DFT results

Q: What does hybrid DFT (HSE06) give for mullite-type BiMn2O5?
A: The sizes of the largest moments within atomic spheres (Mn) is 3.30 μB.

Task: estimate the hybrid DFT (HSE06) result for C14H12CuN4O4 [P2_1/c, #14].
Answer: sizes of the largest moments within atomic spheres (Cu) 0.72 μB

Q: What does hybrid DFT (HSE06) give for K3Ag2Zr4F23 [P2_1/c, #14]?
A: The sizes of the largest moments within atomic spheres (Ag) is 0.64 μB and the sizes of the largest moments within atomic spheres (F) is 0.11 μB.

Q: What does hybrid DFT (HSE06) give for BiMoO4 [Pnc2, #30]?
A: The sizes of the largest moments within atomic spheres (Mo) is 0.45 μB.

Q: What does hybrid DFT (HSE06) give for C5H4CuO4 [P4_12_12, #92]?
A: The sizes of the largest moments within atomic spheres (Cu) is 0.75 μB.

Task: estimate the hybrid DFT (HSE06) result for MnFe2F6 [P4_2/mnm, #136].
Answer: sizes of the largest moments within atomic spheres (Mn) 4.24 μB and sizes of the largest moments within atomic spheres (Fe) 3.47 μB

Task: estimate the hybrid DFT (HSE06) result for EuCrAmZrO6 [F-43m].
Answer: sizes of the largest moments within atomic spheres (Eu) 6.77 μB, sizes of the largest moments within atomic spheres (Am) 5.96 μB and sizes of the largest moments within atomic spheres (Cr) 2.36 μB

Q: What does hybrid DFT (HSE06) give for Tl2GaCrCl6 [P-1, #2]?
A: The sizes of the largest moments within atomic spheres (Cr) is 2.84 μB.